tetragonal Al3CoPt2 (space group P4/mmm)
functional: HISS
unit cell volume: 78.63 Å³
number of atoms in the cell: 6

TaAgAu2 (space group P4/mmm)
functional: DFT (r2SCAN)
unit cell volume (Z = 1): 69.40 Å³
volume per atom: 17.35 Å³

monoclinic Ag2Y7CaGeSi6As3 (space group Cm)
functional: DFT (r2SCAN)
volume of the unit cell (Z = 2): 890.8 Å³

cubic V3TiCN3 (space group Pm-3m)
functional: SevenNet-l3i5 (machine-learned potential)
unit cell volume (8 atoms): 71.21 Å³

monoclinic PtBe15Se16 (space group C2/m)
functional: r2SCANh
unit cell volume: 1080 Å³
number of formula units Z: 2
volume per atom: 16.88 Å³

monoclinic SnSbF5 (space group Cc)
functional: DFT (r2SCAN)
unit cell volume: 475.7 Å³
number of atoms in the cell: 28

HfMoCN (space group P3m1)
functional: DFT-PBEsol
volume of the conventional unit cell: 42.86 Å³
number of atoms in the cell: 4

L12 lanthanum tristannide (space group Pm-3m)
functional: RPBE
unit-cell volume (Z = 1): 114.5 Å³
volume per atom: 28.63 Å³

tetragonal RbHCl2 (space group I4/mcm)
functional: DFT-PBEsol
cell volume V: 410.2 Å³
number of formula units Z: 4

trigonal Ti2ZrC3 (space group P-3m1)
functional: SevenNet-0 (machine-learned potential)
volume of the unit cell: 67.31 Å³
number of atoms in the cell: 6

tetragonal AlTi4Mg3 (space group P4/mmm)
functional: mBEEF
unit cell volume: 142.6 Å³
number of formula units Z: 1

cubic ZnTe (zinc telluride) (space group F-43m)
functional: DFT (LDA)
unit-cell volume: 218.7 Å³
number of formula units Z: 4
volume per atom: 27.34 Å³

tetragonal Sn2Ni9Tm (space group P4/mbm)
functional: DFT-PBE
cell volume (24 atoms): 324.0 Å³

orthorhombic EuK2I4 (space group Pbam)
functional: r2SCAN+rVV10
volume of the conventional unit cell (14 atoms): 608.3 Å³

tetragonal RuCaSr2O6 (space group I4/m)
functional: hybrid DFT (HSE06)
cell volume (Z = 2): 269.5 Å³

monoclinic Fe3S4 (triiron tetrasulfide) (space group C2/m)
functional: PET-OMat-S (machine-learned potential)
cell volume (Z = 2): 188.6 Å³

trigonal CrCuTe2 (space group P-3m1)
functional: DFT-PBEsol
volume of the unit cell: 82.20 Å³
number of formula units Z: 1
volume per atom: 20.55 Å³

BiAsTe3 (space group R3m)
functional: HSE06+D3
volume of the unit cell (hexagonal axes, 15 atoms): 435.6 Å³

monoclinic SnSi3 (space group Cm)
functional: MACE-MPA-0 (machine-learned potential)
unit cell volume: 191.7 Å³
number of formula units Z: 2

trigonal CdMg2Se3 (space group P-3m1)
functional: DFT (r2SCAN)
conventional cell volume (6 atoms): 127.7 Å³
volume per atom: 21.29 Å³

orthorhombic ordered ZnTe0.75S0.25 (space group Amm2)
functional: DFT (r2SCAN)
conventional cell volume: 439.3 Å³
number of atoms in the cell: 16

tetragonal SnSbO4 (space group I-4m2)
functional: DFT-PBEsol
cell volume V: 174.5 Å³
number of formula units Z: 2
volume per atom: 14.54 Å³

orthorhombic SnKH (space group Ama2)
functional: PET-OMat-S+D3(BJ) (machine-learned potential)
volume of the unit cell (12 atoms): 318.4 Å³

orthorhombic AuPdPt2 (space group Pmm2)
functional: EAM (force field)
unit cell volume (4 atoms): 61.85 Å³
volume per atom: 15.46 Å³